GdAgPb in P63/mmc; DFT (PBE) (remark: another spin order may be lower); net magnetisation 7.31 μB per formula unit
tetragonal iron distannide in I4/mcm; DFT (r2SCAN); net magnetisation 0.00 μB per formula unit
trigonal Y<sub>2</sub>PtSe<sub>2</sub> (yttrium platinum selenide) in P-3m1; DFT (r2SCAN); net magnetisation 0.00 μB per formula unit
tetragonal Cl1 Li2 N3 in P-4m2; DFT (PBE); net magnetisation 0.00 μB per formula unit
monoclinic F2 Pb1 Te2 Tl1 in P2<sub>1</sub>/m; r²SCAN+rVV10; net magnetisation 0.00 μB per formula unit
TlCr5Te2Se6 in C2/m; DFT (PBE); net magnetisation 0.00 μB per formula unit
tetragonal La<sub>2</sub>FeRh<sub>3</sub>As<sub>4</sub> (lanthanum iron rhodium arsenide) in P-4m2; DFT (r2SCAN); net magnetisation 0.00 μB per formula unit
orthorhombic Mn-Fe-Pd-Co compound MnFe<sub>4</sub>PdCo<sub>2</sub> in Pmmm; DFT (PBEsol) (remark: another spin order may be lower); net magnetisation 16.67 μB per formula unit
tetragonal Cl2 Re3 Te4 Tl1 in I-4m2; r²SCAN+rVV10; net magnetisation 0.00 μB per formula unit
trigonal B1 S2 Ta2 in P-3m1; optB86b-vdW; net magnetisation 0.00 μB per formula unit
monoclinic Ag<sub>2</sub>MgO<sub>2</sub> (silver magnesium oxide) in P2<sub>1</sub>/c; DFT (r2SCAN); net magnetisation 0.00 μB per formula unit
rhombohedral TiW<sub>2</sub>C<sub>2</sub> (titanium tungsten carbide) in R-3m; DFT (r2SCAN); net magnetisation 0.00 μB per formula unit
orthorhombic Sr-Pb compound SrPb in Cmcm; DFT (PBE); net magnetisation 0.00 μB per formula unit
rhombohedral C4 Cr4 N1 W1 in R-3m; DFT (PBEsol) (remark: another spin order may be lower); net magnetisation 4.31 μB per formula unit
tetragonal copper vanadium telluride in P-42m; r²SCAN+rVV10; net magnetisation 0.00 μB per formula unit
hexagonal Ba1 C1 Cu1 F2 O3 in P6<sub>3</sub>/m; r²SCAN+rVV10; net magnetisation 1.00 μB per formula unit
tetragonal PtIr<sub>2</sub>O<sub>6</sub> (platinum iridium oxide) in P4<sub>2</sub>/mnm; DFT (r2SCAN); net magnetisation 1.38 μB per formula unit
tetragonal ScMnGe (scandium manganese germanide) in I4/mmm; PBEsol+SOC (remark: another spin order may be lower); net magnetisation 1.59 μB per formula unit
monoclinic LuHfNbO<sub>6</sub> (lutetium hafnium niobium oxide) in C2/c; DFT (PBE); net magnetisation 0.00 μB per formula unit
CsNi14Al8P2 in P4/mmm; DFT (r2SCAN); net magnetisation 0.00 μB per formula unit
monoclinic Fe1 Ge3 K2 Se8 in P2<sub>1</sub>; vdW-DF-cx (remark: in its own antiferromagnetic order); net magnetisation 0.00 μB per formula unit
orthorhombic As1 Cd1 P1 in Pna2<sub>1</sub>; HSEsol; net magnetisation 0.00 μB per formula unit
orthorhombic Ta<sub>3</sub>W<sub>2</sub>Sb (tantalum tungsten antimonide) in Pmm2; r²SCAN+rVV10; net magnetisation 0.00 μB per formula unit
cubic Sc-Ru-Cu compound Sc<sub>2</sub>RuCu in Fm-3m; DFT (r2SCAN); net magnetisation 0.00 μB per formula unit